First-principles data

formula	space group	method	result
Y3Si3O10F	P21/c	r2SCAN meta-GGA	electron Frohlich coupling 2.65; electron polaron binding 183 meV; electron polaron mass 1.1 m_e; mean longitudinal polar phonon 66 meV
Cs3Mo6O2(PO4)2(P2O7)4	P-1	HSE06 hybrid DFT	sizes of the largest moments within atomic spheres (Mo) 1.43 μB; sizes of the largest moments within atomic spheres (O) 0.17 μB
Ba4GaSbO8	Cmmm	r2SCAN meta-GGA	electrons per atom (filled shells, Ba 5p) 5.9; band centre from the valence band top (filled shells, Ba 5p) -10.62 eV; electrons per atom (filled shells, Ga 4s) 0.6; band centre from the valence band top (filled shells, Ga 4s) -5.39 eV; electrons per atom (filled shells, Ga 4p) 0.8; band centre from the valence band top (filled shells, Ga 4p) -3.41 eV
gadolinium zirconate	P2_1/c	r2SCAN meta-GGA	hole mass (at 7° from the normal to the bc plane) 4.9 m_e; hole mass (along b) 20 m_e; hole mass (at 7° from c) 30 m_e